GGA-PBEsol run on CoMgO2 in Pmmm, #47 finished: cell volume per atom = 9 A^3/atom
r²SCAN+U run on Rb3LiPu2O6 in C2/m finished: distance to the convex hull = 40 meV atom⁻¹, ρ = 6.73 g/cm3